Calculated properties

Y4PdPt2 intermetallic (space group R-3m) by r²SCAN → free-carrier plasma frequency 3.94 eV, √⟨v_F²⟩ 4.29 ×10⁵ m/s, ρλ 14.3 ×10⁻¹⁶ Ω m², lowest plasma frequency ωp 3.67 eV, maximum plasma energy ħω_p 4.07 eV, ρ0λ along the best axis 13.6 ×10⁻¹⁶ Ω m²
SrPdGaSn intermetallic (space group R3m) by r²SCAN → volume per atom 24.8 Å³ per atom